Crystal  Space group  Case  Method  Remark  Highest power factor over relaxation time (300 K) [×10¹⁰ W/(m K² s)]  Highest power factor over relaxation time (600 K) [×10¹⁰ W/(m K² s)]  Highest power factor over relaxation time (900 K) [×10¹⁰ W/(m K² s)]
ZrO2  Pca21  electrons  r²SCAN with spin–orbit coupling  -  30  52  62
BiCuS  #1  mobile holes (h⁺)  r²SCAN with spin–orbit coupling  The undoped crystal's own electrons and holes change the coefficient by 10 μV/K or more up to 10²¹ per cm³ at 300 K, up to 10²¹ at 600 K and up to 10²¹ at 900 K, and the second set's often at heavier doping and lower temperature too. Those values, of which some even have their sign reversed, hang on the overlap, and on giving electrons and holes the same relaxation time. r2SCAN can close a real gap. HSE06 gives these bands no gap  0.90  3.6  5.7